According to r²SCAN, Ir1 Ni1 (space group R-3m, no. 166) has a magnetisation of 0.59 T and a spin polarisation at Fermi level of -18 %. According to TM, Al1 Bi1 O2 (space group C2/m, no. 12) has a volume of 14 Å³ per atom. At the an optimally tuned hybrid (PBE-based) level, Ba1 Bi1 F1 Mg1 (space group P4/nmm, no. 129) shows a tuned share of exact exchange at short range of 29.7 % and a spread of the Wannier function that it's tuned on of 4.65 Å². According to r²SCAN+rVV10, C2H3N3O5SZn2 (space group Pnma) has an elastic constant (C44) of 31.1 GPa, an elastic constant (C55) of 11.3 GPa and an elastic constant (C66) of 19.0 GPa. At the r²SCAN+U shifted to the HSE06 gap level, Co1 Mg30 Mn1 O32 (space group P4/mmm, no. 123) shows a refractive index at 589 nm (across c) of 1.71 and a refractive index at 589 nm (along c) of 1.72. At the r²SCAN and r²SCAN+rVV10 level, P2 S3 Se3 Sn1 (space group R3, no. 146) (remark: signs depend on the cell's orientation) shows a Pockels coefficient (r33) of 4.15 pm/V, a Pockels coefficient (r22) of -3.22 pm/V, a Pockels coefficient (r11) of -1.75 pm/V, a Pockels coefficient (r13) of 0.37 pm/V, a Pockels coefficient (r51) of 0.13 pm/V and a Pockels coefficient (r41) of 0.12 pm/V. According to r²SCAN, YIr2/aluminum phosphide (001) has an interface energy of 0.60 J/m². At the r²SCAN with HSE06 band edges level, europium substituting for samarium (Eu_Sm) in ν-samarium borate (2i site at (0.44, 0.22, 0.81), under the growth conditions most favorable for the defect) shows a formation energy with Fermi level at valence band top (charge +1) of 0.14 eV, a formation energy with Fermi level at valence band top (charge 0) of 0.03 eV, a formation energy with Fermi level at valence band top (charge -1) of 3.98 eV and a formation energy with Fermi level at valence band top (charge -2) of 10.59 eV. According to r²SCAN+rVV10 with HSE06 band edges, tetragonal zinc tin arsenide (110)/tetragonal AlGaAs2(100) [zincblende (110)] (remark: not checked against measurements) has a valence offset (film less substrate) of 0.38 eV and a conduction offset (film less substrate) of -0.73 eV. At the r²SCAN level, Os1 Sc1 Tc1 W1 (space group F-43m, no. 216) shows a colour CIELAB (L*) of 82, a colour CIELAB (a*) of -1, a colour CIELAB (b*) of -3 and a colour CIELAB (C*) of 3. According to r²SCAN, Li1 O2 Ta1 (space group P63/mmc, no. 194) (300 K) has a median speed (heat carriers along the worst direction) of 3.4 km/s and a median lifetime (heat carriers along the worst direction) of 49 ps. According to r²SCAN+rVV10, Ca1 Cl6 Cs2 Sn1 (space group Fm-3m, no. 225) has a computed least direct gap of 3.89 eV and a computed band gap with spin-orbit coupling of 3.79 eV.